Calculated properties

| Crystal | Symmetry | Case | Theory | Result |
|---|---|---|---|---|
| tetragonal MgZnSn2As4 | I-4, tetragonal | Sn vacancy (VSn), 2d position, fractional coordinates 0, 0.5, 0.75, optimal growth conditions for forming this defect | r2SCAN+rVV10 with HSE06 band edges | midgap formation energy 1.76 eV |
| Fm-3m MgO(100) on P63/mmc MoTe2(0001) | - | - | r2SCAN+rVV10 with HSE06 band edges | VBM of MgO relative to MoTe2 -1.24 eV; CBM of MgO relative to MoTe2 4.24 eV |
| monoclinic Ni2Rh5Pt2 | C2/m, monoclinic | - | DFT-r2SCAN | nearest-neighbour Pt–Pt distance 2.63 Å; first-neighbor distance r(Ni–Rh) 2.64 Å; nearest-neighbour Rh–Rh distance 2.66 Å |
| Cu6TaNbS8 | P-4m2 | electrons | HSE06 + SOC | peak τ-scaled power factor σS²/τ at 300 K 11 ×10¹⁰ W/(m K² s); peak τ-scaled power factor σS²/τ at 600 K 25 ×10¹⁰ W/(m K² s); peak τ-scaled power factor σS²/τ at 900 K 29 ×10¹⁰ W/(m K² s) |